Computed values

According to vdW-DF3-opt2, hcp Y in #194 has an elastic stiffness coefficient c11 of 68.3 GPa and an elastic stiffness coefficient c13 of 24.6 GPa. Experimentally, Y (P63/mmc) has a C11 of 75 GPa and a C13 of 21 GPa. According to LAK, cubic F3Sc in #221 has an elastic stiffness coefficient c11 of 273 GPa. According to revPBE+D3, inverse spinel CoFe2O4 in #74 (remark: D3 may have made this false; in the model cell's axes, which needn't be the real crystal's) has an elastic stiffness coefficient c11 of 272 GPa, an elastic stiffness coefficient c12 of 121 GPa, an elastic stiffness coefficient c13 of 139 GPa, an elastic stiffness coefficient c33 of 229 GPa, an elastic stiffness coefficient c44 of 57.2 GPa and an elastic stiffness coefficient c66 of 45.4 GPa. According to PET-MAD-S 1.6 (machine-learned potential), hexagonal CdCl3Rb in #194 (remark: doubtful: the cell is unstable against strain in DFT) has an elastic stiffness coefficient c11 of 31.10 GPa, an elastic stiffness coefficient c12 of 11.84 GPa, an elastic stiffness coefficient c13 of 8.16 GPa, an elastic stiffness coefficient c33 of 38.72 GPa and an elastic stiffness coefficient c44 of -4.57 GPa. At the PET-OMat-S (machine-learned potential) level, tetragonal Co4GePd4Si3 in #107 (fixed Pd4Pt4Si3Ge cell) shows an elastic stiffness coefficient c11 of 110.0 GPa, an elastic stiffness coefficient c12 of 32.66 GPa, an elastic stiffness coefficient c13 of 53.92 GPa, an elastic stiffness coefficient c33 of 127.5 GPa and an elastic stiffness coefficient c44 of -25.22 GPa. At the HSE06 level, cubic AuGeRh2 in #225 (remark: doubtful: the cell is unstable against strain in DFT) shows an elastic stiffness coefficient c11 of 269.8 GPa, an elastic stiffness coefficient c12 of 187.1 GPa and an elastic stiffness coefficient c44 of -66.22 GPa. At the r2SCAN level, cubic elpasolite Cs2F6KMn (remark: in the listed cell's axes, as a mean over any domains of the calculated I4/mmm structure) shows an elastic stiffness coefficient c11 of 73.2 GPa, an elastic stiffness coefficient c12 of 22.2 GPa, an elastic stiffness coefficient c13 of 22.2 GPa, an elastic stiffness coefficient c33 of 73.2 GPa, an elastic stiffness coefficient c44 of 15.2 GPa and an elastic stiffness coefficient c66 of 15.2 GPa. According to SevenNet-l3i5 (machine-learned potential), trigonal AgCl6Cu in #149 has an elastic stiffness coefficient c11 of 9.17 GPa, an elastic stiffness coefficient c12 of 42.61 GPa, an elastic stiffness coefficient c13 of 16.93 GPa, an elastic stiffness coefficient c33 of 30.65 GPa and an elastic stiffness coefficient c44 of -3.75 GPa. According to PET-OMAD-S (machine-learned potential), rhombohedral C3Nb2V2 in #160 has an elastic stiffness coefficient c11 of 414.1 GPa, an elastic stiffness coefficient c12 of 143.0 GPa, an elastic stiffness coefficient c13 of 166.6 GPa, an elastic stiffness coefficient c33 of 387.7 GPa and an elastic stiffness coefficient c44 of -4.45 GPa. At the PET-MAD-S 1.6 (machine-learned potential) level, tetragonal AsF5Na2 in #107 shows an elastic stiffness coefficient c11 of 66.11 GPa, an elastic stiffness coefficient c12 of 16.29 GPa, an elastic stiffness coefficient c13 of 16.40 GPa, an elastic stiffness coefficient c33 of 49.11 GPa and an elastic stiffness coefficient c44 of -30.25 GPa. According to PET-OMat-S (machine-learned potential), cubic AuPdZr2 in #225 has an elastic stiffness coefficient c11 of 119.4 GPa, an elastic stiffness coefficient c12 of 139.3 GPa and an elastic stiffness coefficient c44 of 29.79 GPa. According to PET-OMAD-S (machine-learned potential), cubic RhRuTa2 in #225 (remark: doubtful: the cell is unstable against strain in DFT) has an elastic stiffness coefficient c11 of 176.3 GPa, an elastic stiffness coefficient c12 of 289.7 GPa and an elastic stiffness coefficient c44 of 62.41 GPa. At the BEEF-vdW level, B32 InLi (remark: from a calculation that gave no moduli) shows an elastic stiffness coefficient c11 of 29.0 GPa, an elastic stiffness coefficient c12 of 31.4 GPa, an elastic stiffness coefficient c13 of 31.4 GPa, an elastic stiffness coefficient c33 of 29.0 GPa, an elastic stiffness coefficient c44 of 20.2 GPa and an elastic stiffness coefficient c66 of 20.2 GPa. When it is measured, the C11 is 55.89 GPa (single crystal, 293 K, ultrasonic), the C12 is 41.69 GPa (single crystal, 293 K, ultrasonic) and the C44 is 26.36 GPa (single crystal, 293 K, ultrasonic).